First-principles data

At the r²SCAN+rVV10 level, amorphous B68Na17P15 oxide (remark: a learned potential made the glass; this method failed its lab check; its conductivities tend to be low) shows a 100 K thermal conductivity by the Allen-Feldman (AF) method of 0.325 W/m-K, a 150 K thermal conductivity by the Allen-Feldman (AF) method of 0.441 W/m-K, a 200 K thermal conductivity by the Allen-Feldman (AF) method of 0.535 W/m-K, a 250 K thermal conductivity by the Allen-Feldman (AF) method of 0.612 W/m-K, a 400 K thermal conductivity by the Allen-Feldman (AF) method of 0.778 W/m-K and a 500 K thermal conductivity by the Allen-Feldman (AF) method of 0.851 W/m-K. At the r²SCAN+rVV10 level, PdRu2La6Br3 (C2/m) shows a reflectance trough wavelength of 520 nm and a reflectivity at the dip of 35 %. According to DFT (r2SCAN), Ca4LiF10 (C2/m) has a magnetization M of 0.07 μ_B/atom. At the DFT (r2SCAN) level, Ni6AlAs (P4/mmm) shows an As quadrupolar coupling magnitude of 14.3 MHz and a highest As NQR frequency of 7.16 MHz. At the DFT (r2SCAN) level, a (10-10)-oriented wurtzite lithium chloride surface shows an E_surf of 0.25 J m⁻². According to r²SCAN+U, Mn6SrO11 (Cmc2_1) (at a temperature of 600 K) has a phonon thermal conductivity in the a direction inside one 100 nm grain of 2.7 W/m-K, a phonon thermal conductivity in the b direction inside one 100 nm grain of 1.8 W/m-K and a phonon thermal conductivity in the c direction inside one 100 nm grain of 1.8 W/m-K. At the DFT (r2SCAN) level, BiGa2Ag2 (I4/mmm) shows a bismuth electric field gradient (Vzz) of -9.10 ×10²¹ V/m², a (Vxx − Vyy)/Vzz at the Bi site of 0.00, a Bi quadrupolar coupling magnitude of 92.8 MHz and a highest Bi NQR frequency of 15.5 MHz. At the DFT (r2SCAN) level, GaMgYS4 (Imma) shows a Fröhlich α (electrons) of 0.798, an electron-polaron binding energy Eb of 35 meV, an electron-polaron mass m_pol of 0.26 mₑ, a hole Fröhlich parameter αh of 1.74, an Eb (hole polaron) of 78 meV and an average ħω_LO of 44 meV. According to r²SCAN with HSE06 band edges, a vacancy on the O sublattice (V_O) in lanthanum oxytelluride (I4/mmm) (at the defect's most favorable μ limit) (remark: further charges may be stable) has an energy of formation for net charge +2 with the electron chemical potential at the VBM of -2.62 eV, an energy of formation for net charge +1 with the electron chemical potential at the VBM of -1.69 eV and an energy of formation for net charge 0 with the electron chemical potential at the VBM of 0.37 eV. According to r²SCAN+U, VMnLiO4 (Cmcm) has a V–O nearest-neighbor distance of 1.69 Å, a Li–O nearest-neighbor distance of 1.94 Å and a Mn–O nearest-neighbor distance of 2.13 Å. According to r²SCAN+rVV10, Rb2HgNp3S8 (R3m) has a Hg–S nearest-neighbor distance of 2.50 Å, a Np–S nearest-neighbor distance of 2.64 Å and a Rb–S nearest-neighbor distance of 3.20 Å. At the hybrid DFT (HSE06) level, antisite Sr on the Y sublattice (Sr_Y) in Al4Y2Sr6O15 (C2) shows an E(+1/-1) - E_VBM of 0.96 eV and an E_CBM - E(+1/-1) of 4.76 eV. According to hybrid DFT (HSE06), the (100) surface of BaSrTa2O7 (Immm) (ending in BaSrTa2O7 over BaSrTa2O7, from the bulk band edges) has an E_vac − E_CBM of 2.49 eV. According to DFT (r2SCAN), Ga2Pt2Sr (I4/mmm) has a strontium electric field gradient (Vzz) of 5.25 ×10²¹ V/m², a (Vxx − Vyy)/Vzz at the Sr site of 0.00, a Sr quadrupolar coupling magnitude of 38.7 MHz, a highest Sr NQR frequency of 6.46 MHz, a gallium electric field gradient (Vzz) of -1.26 ×10²¹ V/m² and a (Vxx − Vyy)/Vzz at the Ga site of 0.00. At the HSE06+D3(BJ) level, PdSiS4 (P2/m) shows a calculated bandgap of 0.80 eV. At the AM05 level, Al2Ru3Mo (P4/mmm) shows a min. optical phonon freq. at Γ (imag. as negative) of 125.9 cm⁻¹.